{"formula": "hexagonal TiIr3B4", "sg": "P6_3/m", "xc": "r2SCAN meta-GGA", "unit-cell volume [Å³]": 167.8, "number of formula units Z": 2}
{"formula": "TiRh2Zn", "sg": "Fm-3m", "xc": "DFT (PBEsol)", "unit-cell volume (Z = 4) [Å³]": 217.7}
{"formula": "rhombohedral ScHfBeAl3", "sg": "R-3m", "xc": "r2SCAN meta-GGA", "unit-cell volume (hexagonal axes) [Å³]": 590.4, "number of atoms in the cell": 36}
{"formula": "L10 PdNi", "xc": "EAM (force field)", "unit-cell volume [Å³]": 26.27, "number of atoms in the cell": 2}
{"formula": "YInN2", "sg": "P-3m1", "xc": "DFT (PBEsol)", "unit-cell volume [Å³]": 161.2, "number of atoms in the cell": 12, "volume per atom [Å³]": 13.43}
{"formula": "MgCd7O8", "sg": "Cm", "xc": "DFT (PBEsol)", "unit-cell volume (32 atoms) [Å³]": 501.7, "volume per atom [Å³]": 15.68}
{"formula": "monoclinic Cs2Rb2AgAuP2", "sg": "C2", "xc": "r2SCAN meta-GGA", "unit-cell volume [Å³]": 532.3, "number of atoms in the cell": 16}
{"formula": "Ba4Sn3O10", "sg": "I4/mmm", "xc": "DFT (PBEsol)", "unit-cell volume (Z = 2) [Å³]": 506.5}
{"formula": "B2NAs", "sg": "P-4m2", "xc": "PBE+D3(BJ)", "unit-cell volume (4 atoms) [Å³]": 37.82}
{"formula": "Sc3RuPd2", "sg": "P4/mmm", "xc": "r2SCAN meta-GGA", "unit-cell volume [Å³]": 103.7, "number of formula units Z": 1}
{"formula": "LiNbO3-type ZnTiO3", "sg": "R3c", "xc": "BEEF-vdW", "unit-cell volume (hexagonal axes) [Å³]": 322.9, "number of formula units Z": 6}
{"formula": "orthorhombic Y2ScIn2", "sg": "Immm", "xc": "DFT (PBEsol)", "unit-cell volume [Å³]": 265.6, "number of atoms in the cell": 10}